{"compound": "BaNi2Cl6", "space_group": "P-1", "method": "r2SCAN+U", "remark": "the magnetic order is undecided", "total magnetic moment [μB/formula unit]": 4.00}
{"compound": "monoclinic CrWCo₁₀", "space_group": "No. 8", "method": "mBEEF", "remark": "doubtful; another spin order may be lower", "total magnetic moment [μB/formula unit]": 12.49}
{"compound": "hexagonal Nb₂FeCo₃", "space_group": "No. 194", "method": "WC", "remark": "other calculations of this phase find no net moment", "total magnetic moment [μB/formula unit]": 3.02}
{"compound": "orthorhombic K₂NaAlAs₂", "space_group": "No. 72", "method": "r2SCAN meta-GGA", "total magnetic moment [μB/formula unit]": 0.00}
{"compound": "trigonal PdTl₂", "space_group": "No. 164", "method": "r2SCAN meta-GGA", "total magnetic moment [μB/formula unit]": 0.00}
{"compound": "monoclinic HfGe₇O₁₆", "space_group": "No. 3", "method": "r2SCAN meta-GGA", "total magnetic moment [μB/formula unit]": 0.00}
{"compound": "monoclinic Sc₂V₃O₆", "space_group": "No. 12", "method": "HSE06 hybrid DFT", "total magnetic moment [μB/formula unit]": 0.00}
{"compound": "rhombohedral Tl₄Pu₃ZrS₈", "space_group": "No. 166", "method": "r2SCAN+rVV10", "total magnetic moment [μB/formula unit]": 0.00}
{"compound": "hexagonal TiN", "space_group": "No. 187", "method": "DFT (PBEsol)", "total magnetic moment [μB/formula unit]": 0.41}
{"compound": "orthorhombic NiPd₄Pt₂", "space_group": "No. 65", "method": "r2SCAN meta-GGA", "total magnetic moment [μB/formula unit]": 2.13}
{"compound": "triclinic TlC₄N₃", "space_group": "No. 2", "method": "r2SCAN meta-GGA", "total magnetic moment [μB/formula unit]": 0.00}
{"compound": "cubic YTiPdCu", "space_group": "No. 216", "method": "r2SCAN meta-GGA", "remark": "another spin order may be lower", "total magnetic moment [μB/formula unit]": 1.83}
{"compound": "tetragonal CrFe₄", "space_group": "No. 139", "method": "DFT (PBEsol)", "remark": "another spin order may be lower", "total magnetic moment [μB/formula unit]": 8.06}
{"compound": "Ni2SiTe4", "space_group": "P21/m", "method": "r2SCAN+rVV10", "total magnetic moment [μB/formula unit]": 0.00}
{"compound": "monoclinic K₂Na₂Gd₄Nb₂O₁₃", "space_group": "No. 15", "method": "r2SCAN meta-GGA", "remark": "the magnetic order is undecided", "total magnetic moment [μB/formula unit]": 0.00}
{"compound": "monoclinic Y₂C₂As", "space_group": "No. 12", "method": "r2SCAN meta-GGA", "total magnetic moment [μB/formula unit]": 0.00}
{"compound": "tetragonal ZnRu₂O₆", "space_group": "No. 136", "method": "r2SCAN meta-GGA", "total magnetic moment [μB/formula unit]": 0.00}
{"compound": "Ba4Sb2Te", "space_group": "I-42d", "method": "r2SCAN+rVV10", "total magnetic moment [μB/formula unit]": 0.00}
{"compound": "tetragonal NdPt₂Ge₂", "space_group": "No. 139", "method": "r2SCAN meta-GGA", "remark": "doubtful: the cell isn't fully relaxed; other calculations of this phase find no net moment", "total magnetic moment [μB/formula unit]": 3.50}
{"compound": "calcite-type ZnCO₃", "method": "r2SCAN+rVV10", "total magnetic moment [μB/formula unit]": 0.00}
{"compound": "orthorhombic CsGdBeTe₃", "space_group": "No. 63", "method": "r2SCAN meta-GGA", "total magnetic moment [μB/formula unit]": 0.00}
{"compound": "monoclinic PbMgGe₂O₆", "space_group": "No. 12", "method": "r2SCAN+rVV10", "total magnetic moment [μB/formula unit]": 0.00}
{"compound": "monoclinic BaV₃O₈", "space_group": "No. 12", "method": "r2SCAN meta-GGA", "remark": "another spin order may be lower", "total magnetic moment [μB/formula unit]": 1.00}
{"compound": "high-temperature hexagonal CsCuCl₃", "method": "DFT (PBEsol)", "total magnetic moment [μB/formula unit]": 1.00}
{"compound": "hexagonal Cu₂Ni₄Se₅", "space_group": "No. 194", "method": "r2SCAN+rVV10", "total magnetic moment [μB/formula unit]": 0.00}
{"compound": "cubic Be₃CrN₄", "space_group": "No. 215", "method": "r2SCAN meta-GGA", "total magnetic moment [μB/formula unit]": 0.00}
{"compound": "cubic VNiSi", "space_group": "No. 216", "method": "DFT (PBE)", "remark": "another spin order may be lower", "total magnetic moment [μB/formula unit]": 0.89}
{"compound": "GeVO(PO4)", "space_group": "P-1", "method": "r2SCAN+U", "total magnetic moment [μB/formula unit]": 0.00}
{"compound": "rhombohedral BeB₂O₄", "space_group": "No. 148", "method": "B3LYP", "total magnetic moment [μB/formula unit]": 0.00}
{"compound": "Pt2CdH2", "space_group": "I4/mmm", "method": "r2SCAN meta-GGA", "total magnetic moment [μB/formula unit]": 0.00}
{"compound": "rhombohedral NaInSe₂", "space_group": "No. 166", "method": "r2SCAN+rVV10", "total magnetic moment [μB/formula unit]": 0.00}
{"compound": "tetragonal Hf₄AlP", "space_group": "No. 97", "method": "r2SCAN meta-GGA", "total magnetic moment [μB/formula unit]": 0.00}